We ran r²SCAN+rVV10 with HSE06 band edges on a S substitutional on F (S_F) in vanadium oxytrifluoride (VOF₃) (P2₁/c) (4e site (0.15, 0.64, 0.05)) and found that its zero phonon line (hole capture at charge -1) is 4.95 eV, its relaxation energy (hole capture at charge -1) is 1.06 eV, its mean phonon energy (hole capture at charge -1) is 44 meV, its classical barrier to nonradiative capture (hole capture at charge -1) is 3.56 eV, its emission peak if radiative (hole capture at charge -1) is 3.89 eV and its emission width at 300 K (hole capture at charge -1) is 0.61 eV. We ran r²SCAN with HSE06 band edges on a Ga substitutional on Ge (Ga_Ge) in Al₂Ge₂O₇ (C2/c) and found that its zero phonon line (electron capture at charge 0) is 3.97 eV, its relaxation energy (electron capture at charge 0) is 1.23 eV, its mean phonon energy (electron capture at charge 0) is 69 meV, its lower bound on the Huang Rhys factor (electron capture at charge 0) is 17.9, its classical barrier to nonradiative capture (electron capture at charge 0) is 1.51 eV and its emission peak if radiative (electron capture at charge 0) is 2.73 eV. When a Fe substitutional on Al (Fe_Al) in wurtzite aluminum nitride is calculated with r²SCAN with HSE06 band edges, the zero phonon line (hole capture at charge -1) is 3.74 eV, the relaxation energy (hole capture at charge -1) is 0.62 eV, the mean phonon energy (hole capture at charge -1) is 84 meV, the lower bound on the Huang Rhys factor (hole capture at charge -1) is 7.4, the classical barrier to nonradiative capture (hole capture at charge -1) is 3.91 eV and the emission peak if radiative (hole capture at charge -1) is 3.12 eV. When a Se-site vacancy (V_Se) in zinc aluminum selenide (ZnAl₂Se₄) (I-4) is calculated with r²SCAN with HSE06 band edges, the zero phonon line (electron capture at charge +2) is 1.74 eV, the relaxation energy (electron capture at charge +2) is 1.01 eV, the mean phonon energy (electron capture at charge +2) is 12 meV, the lower bound on the Huang Rhys factor (electron capture at charge +2) is 87.3, the classical barrier to nonradiative capture (electron capture at charge +2) is 0.13 eV and the emission peak if radiative (electron capture at charge +2) is 0.73 eV. When a Cr interstitial defect (Crᵢ) in 4H-silicon carbide is calculated with HSE, the zero phonon line (electron capture at charge +2) is 1.99 eV, the relaxation energy (electron capture at charge +2) is 0.35 eV, the mean phonon energy (electron capture at charge +2) is 96 meV, the lower bound on the Huang Rhys factor (electron capture at charge +2) is 3.6, the classical barrier to nonradiative capture (electron capture at charge +2) is 1.94 eV and the emission peak if radiative (electron capture at charge +2) is 1.64 eV. When a Mg substitutional on Na (Mg_Na) in heidornite (Na₂Ca₃B₅O₈(SO₄)₂(OH)₂Cl) is calculated with r²SCAN with HSE06 band edges, the zero phonon line (hole capture at charge 0) is 6.42 eV, the relaxation energy (hole capture at charge 0) is 1.78 eV, the mean phonon energy (hole capture at charge 0) is 59 meV, the classical barrier to nonradiative capture (hole capture at charge 0) is 3.02 eV, the emission peak if radiative (hole capture at charge 0) is 4.64 eV and the emission width at 300 K (hole capture at charge 0) is 0.84 eV. When an Al-site vacancy (V_Al) in Zn₂AlO₂N (Cmc2₁) is calculated with r²SCAN with HSE06 band edges (remark: further charges may be stable), the zero phonon line (hole capture at charge -1) is 1.72 eV, the relaxation energy (hole capture at charge -1) is 0.49 eV, the mean phonon energy (hole capture at charge -1) is 52 meV, the lower bound on the Huang Rhys factor (hole capture at charge -1) is 9.4 and the emission peak if radiative (hole capture at charge -1) is 1.23 eV. We ran r²SCAN+rVV10 with HSE06 band edges on a Te-site vacancy (V_Te) in HgGa₄Sb₄Te (R3m) and found that its zero phonon line (hole capture at charge -2) is 0.33 eV, its relaxation energy (hole capture at charge -2) is 0.06 eV, its emission peak if radiative (hole capture at charge -2) is 0.27 eV and its emission width at 300 K (hole capture at charge -2) is 0.13 eV. We ran DD-RSH-CAM on an O-site vacancy (V_O) in orthorhombic perovskite barium titanate (4e site (0.5, 0.24, 0.27)) (remark: further charges may be stable; By its imaginary polar vibration the perfect crystal would distort at 0 K, and these numbers are for the undistorted form) and found that its zero phonon line (hole capture at charge +1) is 3.73 eV, its relaxation energy (hole capture at charge +1) is 1.44 eV, its mean phonon energy (hole capture at charge +1) is 82 meV and its lower bound on the Huang Rhys factor (hole capture at charge +1) is 17.5. When a Si-site vacancy (V_Si) in chalcopyrite magnesium silicon phosphide is calculated with r²SCAN with HSE06 band edges, the zero phonon line (electron capture at charge +1) is 1.02 eV, the relaxation energy (electron capture at charge +1) is 0.63 eV, the mean phonon energy (electron capture at charge +1) is 26 meV, the lower bound on the Huang Rhys factor (electron capture at charge +1) is 24.0 and the classical barrier to nonradiative capture (electron capture at charge +1) is 0.06 eV. We ran r²SCAN with HSE06 band edges on interstitial N in ScWN3 (R3c) (remark: further charges may be stable) and found that its zero phonon line (hole capture at charge +1) is 1.37 eV, its relaxation energy (hole capture at charge +1) is 0.72 eV, its mean phonon energy (hole capture at charge +1) is 53 meV, its lower bound on the Huang Rhys factor (hole capture at charge +1) is 13.5, its classical barrier to nonradiative capture (hole capture at charge +1) is 0.15 eV and its emission peak if radiative (hole capture at charge +1) is 0.65 eV. We ran r²SCAN with HSE06 band edges on a vanadium substitutional on Mg in wurtzite-derived Mg₂SbN₃ (remark: further charges may be stable) and found that its zero phonon line (hole capture at charge +1) is 1.51 eV, its relaxation energy (hole capture at charge +1) is 0.51 eV, its mean phonon energy (hole capture at charge +1) is 74 meV, its lower bound on the Huang Rhys factor (hole capture at charge +1) is 6.9, its classical barrier to nonradiative capture (hole capture at charge +1) is 0.49 eV and its emission peak if radiative (hole capture at charge +1) is 1.00 eV. When a Sn-site vacancy (V_Sn) in Ag₂HgSnTe₃S (Cm) is calculated with r²SCAN+rVV10 with HSE06 band edges, the zero phonon line (hole capture at charge -2) is 0.30 eV, the relaxation energy (hole capture at charge -2) is 0.07 eV, the emission peak if radiative (hole capture at charge -2) is 0.23 eV and the emission width at 300 K (hole capture at charge -2) is 0.14 eV. We ran r²SCAN+rVV10 with HSE06 band edges on interstitial Li in alpha-V2O5 (Pmmn) (remark: further charges may be stable) and found that its zero phonon line (hole capture at charge 0) is 2.85 eV, its relaxation energy (hole capture at charge 0) is 0.38 eV, its mean phonon energy (hole capture at charge 0) is 81 meV, its lower bound on the Huang Rhys factor (hole capture at charge 0) is 4.7, its classical barrier to nonradiative capture (hole capture at charge 0) is 3.96 eV and its emission peak if radiative (hole capture at charge 0) is 2.47 eV. When O on As's site in MgSnAsP (I212121) is calculated with r²SCAN+rVV10 with HSE06 band edges, the zero phonon line (hole capture at charge -1) is 0.91 eV, the relaxation energy (hole capture at charge -1) is 0.42 eV, the mean phonon energy (hole capture at charge -1) is 21 meV, the lower bound on the Huang Rhys factor (hole capture at charge -1) is 19.4, the classical barrier to nonradiative capture (hole capture at charge -1) is 0.15 eV and the emission peak if radiative (hole capture at charge -1) is 0.49 eV. We ran r²SCAN with HSE06 band edges on an As substitutional on O (As_O) in indium gallium zinc oxide (ZnInGaO₄) (R3m) (site 3a: 0 0 0.36) (remark: further charges may be stable) and found that its zero phonon line (hole capture at charge -1) is 2.63 eV, its relaxation energy (hole capture at charge -1) is 0.64 eV, its mean phonon energy (hole capture at charge -1) is 50 meV, its lower bound on the Huang Rhys factor (hole capture at charge -1) is 12.9, its classical barrier to nonradiative capture (hole capture at charge -1) is 1.54 eV and its emission peak if radiative (hole capture at charge -1) is 1.99 eV.